According to r2SCAN+U, CoF₄Sn (C2) has an electron band mass of 1.70 m_e.
According to r2SCAN, Rh₂Ti (Cmmm) has an orbital-resolved DOS at E_F for Ti 3d (eV⁻¹ per Ti atom) of 0.55 and an orbital-resolved DOS at E_F for Rh 4d (eV⁻¹ per Rh atom) of 0.57.
At the r2SCAN+U level, O₈PuSe₂Sr (P-1) shows an E_hull of 69 meV per atom and a calculated density of 5.14 g/cc.
According to r2SCAN+rVV10, BiHgCl3 (P-1) has an E_hull of 46 meV per atom, a cohesive energy of the solid of 2.38 eV atom⁻¹, a calculated density of 6.40 g/cc and an E_form (SOC) of -0.866 eV atom⁻¹.
According to r2SCAN, Fe₄Ge₄Hf₂Sc (Immm) has a volume of 15.5 Å³/atom.
At the r2SCAN level, the (110) surface of CoPd5Si2 (Pmc21) shows a surface energy per unit area of 1.52 J/m².
According to HSE06, AgAuZn₂Zr₂ (P-6m2) (at 7.5 GPa) has a lowest optical phonon frequency at Γ (imaginary shown as negative) of 79.94 cm-1.
According to HSE06+SOC, Bi₄Mg₅Sr (P-3m1) has an intrinsic conductivity per unit relaxation time (σ/τ) at T = 300 K of 1.4 ×10¹⁸ per Ω m s, an intrinsic conductivity per unit relaxation time (σ/τ) at T = 600 K of 4.3 ×10¹⁸ per Ω m s and an intrinsic conductivity per unit relaxation time (σ/τ) at T = 900 K of 8.1 ×10¹⁸ per Ω m s.
According to HSE06+SOC, holes in the valence band of AsO₆SrV (P-31c) (remark: The holes are so heavy that they may hop rather than move in bands, which the calculation assumes) has a peak τ-scaled power factor σS²/τ at 300 K of 20 ×10¹⁰ W/(m K² s), a peak τ-scaled power factor σS²/τ at 600 K of 24 ×10¹⁰ W/(m K² s) and a peak τ-scaled power factor σS²/τ at 900 K of 25 ×10¹⁰ W/(m K² s).
According to r2SCAN, Au₄La₃Y (P4/mmm) has a density of states at the Fermi level with spin-orbit coupling of 0.68 per eV per atom.
According to r2SCAN+SOC, free carriers (electrons) in ordered Mg₀.₅Zn₀.₅Se (Pmn2₁) has a Seebeck coefficient S at T = 300 K and doping concentration 1e+18 cm⁻³ of -275 μV/K, a Seebeck coefficient S at T = 300 K and doping concentration 1e+19 cm⁻³ of -108 μV/K and a Seebeck coefficient S at T = 300 K and doping concentration 1e+20 cm⁻³ of -28 μV/K.
According to r2SCAN+rVV10, Na3AcNp2Te6 (C2/m) has an electron effective mass along b of 0.32 m_e, an electron effective mass at 6° from the normal to the bc plane of 0.51 m_e and an electron m* at 6° relative to the c axis of 0.66 m_e.